GGA-PBEsol predicts that AlNbO4 in P21/c has a formation enthalpy of -2.8 eV atom⁻¹.

HSE06 gives TaNb3P2N2 in Cm a formation enthalpy of -0.9 eV atom⁻¹.

r²SCAN gives a random mixed crystal of LuAg3Au in I4/m a formation enthalpy of -0.3 eV atom⁻¹.

r2SCAN+rVV10 gives ZnZrTe in P4/nmm a formation enthalpy of -0.5 eV atom⁻¹.